Simulation summary

cubic Sm3LaN4 (#221) / PET-OMat-S (machine-learned potential) / unit cell volume 135.2 Å³ / number of atoms in the cell 8 / volume per atom 16.90 Å³
PtTa2S6 (C2/m) / rev-vdW-DF2 / unit cell volume (Z = 2) 333.4 Å³ / volume per atom 18.52 Å³
cubic WVNbTa (#216) / DFT-PBEsol / unit cell volume (16 atoms) 254.0 Å³
rhombohedral SnSi3C4 (#160) / PET-MAD-S 1.6 (machine-learned potential) / unit cell volume (hexagonal axes) 282.3 Å³ / number of formula units Z 3
trigonal Ni2MgGe2 (#164) / DFT-HSE06 / unit cell volume 72.35 Å³ / number of atoms in the cell 5 / volume per atom 14.47 Å³
rhombohedral Mg3GeO5 (#166) / DFT-r2SCAN / unit cell volume (hexagonal axes, Z = 24) 2186 Å³
orthorhombic AlVHf (#38) / DFT-r2SCAN / unit cell volume 411.6 Å³ / number of atoms in the cell 24
MgY2Rh3 (P-3m1) / PET-OMat-S (machine-learned potential) / unit cell volume 223.1 Å³ / number of formula units Z 2 / volume per atom 18.59 Å³